Simulation summary

A N substitutional on O ($\mathrm{N_{O}}$) in ordered Mg$_{0.25}$Cd$_{0.5}$Zn$_{0.25}$O in Imma (site 8i at 0.23 0.25 0.49) was studied in r2SCAN with HSE06 band edges, where its unpaired electron count at charge +1 equals 2, its unpaired electron count at charge 0 equals 1 and its unpaired electron count at charge -1 equals 0.00.

A Sr substitutional on Au ($\mathrm{Sr_{Au}}$) in AuBaSF in Cmme was studied in r2SCAN with HSE06 band edges (remark: further charges may be stable), where its unpaired electron count at charge +1 equals 0.00 and its unpaired electron count at charge 0 equals 1.

Within r2SCAN with HSE06 band edges, a Ga vacancy ($\mathrm{V_{Ga}}$) in delafossite GaCuO$_2$ (remark: further charges may be stable) is found to have an unpaired electron count at charge -1 of 2, an unpaired electron count at charge -2 of 1 and an unpaired electron count at charge -3 of 0.00.

Within r2SCAN with HSE06 band edges, a Nb substitutional on Si ($\mathrm{Nb_{Si}}$) in Si$_5$O$_{25}$P$_6$ in R$\bar{3}$ (site 6c at 0 0 0.18) is found to have an unpaired electron count at charge +1 of 0.00, an unpaired electron count at charge 0 of 1, an unpaired electron count at charge -1 of 2, an unpaired electron count at charge -2 of 1 and an unpaired electron count at charge -3 of 2.

Within r2SCAN with HSE06 band edges, Te on Ba's site in Ba2P2TeO9 in P-1 (site 2i at 0.37 0.81 0.42) is found to have an unpaired electron count at charge +2 of 0.00, an unpaired electron count at charge +1 of 1, an unpaired electron count at charge 0 of 0.00, an unpaired electron count at charge -1 of 1 and an unpaired electron count at charge -2 of 0.00.

Within r2SCAN with HSE06 band edges, a Ni substitutional on Mg ($\mathrm{Ni_{Mg}}$) in MgAg$_2$SiS$_4$ in I$\bar{4}$ (remark: further charges may be stable) is found to have an unpaired electron count at charge +1 of 3, an unpaired electron count at charge 0 of 2 and an unpaired electron count at charge -1 of 1.

A S substitutional on O ($\mathrm{S_{O}}$) in CaO$_2$ in C2/c was studied in r2SCAN with HSE06 band edges, where its unpaired electron count at charge +2 equals 0.00, its unpaired electron count at charge +1 equals 1 and its unpaired electron count at charge 0 equals 0.00.

Within r2SCAN with HSE06 band edges, a Cu substitutional on Mg ($\mathrm{Cu_{Mg}}$) in beta-Mg$_2$P$_2$O$_7$ in C2/m is found to have an unpaired electron count at charge 0 of 1 and an unpaired electron count at charge -1 of 0.00.

Within r2SCAN with HSE06 band edges, a C substitutional on Sb ($\mathrm{C_{Sb}}$) in Ca$_3$SbBO$_3$ in P6$_3$/mmc is found to have an unpaired electron count at charge +2 of 3, an unpaired electron count at charge +1 of 2, an unpaired electron count at charge 0 of 1 and an unpaired electron count at charge -1 of 0.00.

A N substitutional on O ($\mathrm{N_{O}}$) in SnCa$_6$O$_8$ in Fm$\bar{3}$m (site 24e at 0.22 0 0) was studied in r2SCAN with HSE06 band edges, where its unpaired electron count at charge +2 equals 1, its unpaired electron count at charge +1 equals 2, its unpaired electron count at charge 0 equals 1 and its unpaired electron count at charge -1 equals 0.00.

Within r2SCAN with HSE06 band edges, an Y substitutional on Sr ($\mathrm{Y_{Sr}}$) in scheelite-type CrSrO$_4$ (remark: further charges may be stable) is found to have an unpaired electron count at charge +1 of 0.00 and an unpaired electron count at charge 0 of 1.

Within r2SCAN+rVV10 with HSE06 band edges, a N substitutional on Se ($\mathrm{N_{Se}}$) in AuLaBaTeSe$_2$ in Cmcm (remark: further charges may be stable) is found to have an unpaired electron count at charge 0 of 1 and an unpaired electron count at charge -1 of 0.00.

Within r2SCAN with HSE06 band edges, an O interstitial ($\mathrm{O_{i}}$) in zircon-type CeSiO$_4$ is found to have an unpaired electron count at charge +2 of 0.00, an unpaired electron count at charge +1 of 1, an unpaired electron count at charge 0 of 0.00 and an unpaired electron count at charge -2 of 0.00.

Within r2SCAN+rVV10 with HSE06 band edges, a S substitutional on Cl ($\mathrm{S_{Cl}}$) in Rb$_2$SeI$_2$Cl$_4$ in I4/m is found to have an unpaired electron count at charge +1 of 0.00, an unpaired electron count at charge 0 of 1 and an unpaired electron count at charge -1 of 0.00.

Within r2SCAN with HSE06 band edges, a N interstitial ($\mathrm{N_{i}}$) in CdGeN$_2$ in I$\bar{4}$2d (remark: further charges may be stable) is found to have an unpaired electron count at charge +3 of 0.00, an unpaired electron count at charge +2 of 1, an unpaired electron count at charge +1 of 2 and an unpaired electron count at charge 0 of 1.

Within r2SCAN with HSE06 band edges, a Cl substitutional on O ($\mathrm{Cl_{O}}$) in Ag$_2$CaO$_4$ in I4$_1$/a (remark: further charges may be stable) is found to have an unpaired electron count at charge +1 of 0.00 and an unpaired electron count at charge 0 of 1.